DFT results

| Compound | Symmetry | Functional | Remark | Energy of mixing from CaO and CaS in the Fm-3m structure [meV/atom] |
|---|---|---|---|---|
| cubic Ca4SO3 | Pm-3m | DFT (PBEsol) | doubtful: the cell and its end members may not have kept one structure | 247.6 |